## CoPd3Cu (space group C2/m)
r2SCAN+SOC results
magneto-crystalline anisotropy energy density K_MCA: 0.43 MJ/m³
E_MCA: 0.18 meV per magnetic atom
magnetic hardness parameter: 1.49
BH_max limit: 48 kJ/m³
spin-only magnetisation: 0.49 T

## Hg3MnO2F6 (space group P-3m1)
r2SCAN+SOC results
magneto-crystalline anisotropy energy density K_MCA: -0.039 MJ/m³
E_MCA: -0.046 meV per magnetic atom

## Ti4Mn3Cu (space group Pmmm)
r2SCAN+SOC results
magneto-crystalline anisotropy energy density K_MCA: 0.062 MJ/m³
E_MCA: 0.015 meV per magnetic atom
magnetic hardness parameter: 0.88
BH_max limit: 20 kJ/m³
spin-only magnetisation: 0.32 T

## Mn4CoAuN2 (space group P-6m2)
r2SCAN+SOC results
magneto-crystalline anisotropy energy density K_MCA: 1.73 MJ/m³
E_MCA: 0.20 meV per magnetic atom

## La2CrAl3 (space group P63/mmc)
r2SCAN+SOC results
magneto-crystalline anisotropy energy density K_MCA: 0.27 MJ/m³
E_MCA: 0.23 meV per magnetic atom

## Ti2MnFeIr2Ga2 (space group P-4m2)
r2SCAN+SOC results
magneto-crystalline anisotropy energy density K_MCA: -6.99 MJ/m³
E_MCA: -2.5 meV per magnetic atom
spin-only magnetisation: 0.18 T

## Ti3PoCl7 (space group P3m1)
r2SCAN+SOC results
magneto-crystalline anisotropy energy density K_MCA: -6.63 MJ/m³
E_MCA: -4.0 meV per magnetic atom
spin-only magnetisation: 0.12 T

## VS2 (space group Fmm2)
r2SCAN+SOC results
magneto-crystalline anisotropy energy density K_MCA: 0.0032 MJ/m³
E_MCA: 0.0011 meV per magnetic atom

## BaSn2F11 (space group Cmmm)
r2SCAN+SOC results
magneto-crystalline anisotropy energy density K_MCA: 0.030 MJ/m³
E_MCA: 0.050 meV per magnetic atom

## K2MnF5 (potassium pentafluoromanganate(III)) (space group C2/c)
r2SCAN+SOC results
magneto-crystalline anisotropy energy density K_MCA: 0.75 MJ/m³
E_MCA: 0.61 meV per magnetic atom

## FeRu4Ir4 (space group I4/mmm)
r2SCAN+SOC results
magneto-crystalline anisotropy energy density K_MCA: -1.66 MJ/m³
E_MCA: -1.3 meV per magnetic atom
spin-only magnetisation: 0.19 T

## Co2PdPt6 (space group C2/m)
r2SCAN+SOC results
magneto-crystalline anisotropy energy density K_MCA: 1.37 MJ/m³
E_MCA: 0.56 meV per magnetic atom
magnetic anisotropy field HK: 6.0 T
magnetic hardness parameter: 2.28
BH_max limit: 66 kJ/m³
spin-only magnetisation: 0.58 T

## Ni2Rh5Ir2 (space group P-1)
r2SCAN+SOC results
magneto-crystalline anisotropy energy density K_MCA: 1.85 MJ/m³
E_MCA: 0.69 meV per magnetic atom
magnetic anisotropy field HK: 18 T
magnetic hardness parameter: 6.05
BH_max limit: 13 kJ/m³
spin-only magnetisation: 0.25 T

## SrPbMnBr6 (space group P-31c)
r2SCAN+SOC results
magneto-crystalline anisotropy energy density K_MCA: -0.060 MJ/m³
E_MCA: -0.11 meV per magnetic atom

## ZrFe4Si2 (space group Pnnm)
r2SCAN+SOC results
magneto-crystalline anisotropy energy density K_MCA: 0.59 MJ/m³
E_MCA: 0.086 meV per magnetic atom
magnetic anisotropy field HK: 1.3 T
magnetic hardness parameter: 0.75
BH_max limit: 263 kJ/m³
spin-only magnetisation: 1.15 T

## ZnCrN2 (space group I-42d)
r2SCAN+SOC results
magneto-crystalline anisotropy energy density K_MCA: -0.28 MJ/m³
E_MCA: -0.079 meV per magnetic atom
spin-only magnetisation: 0.52 T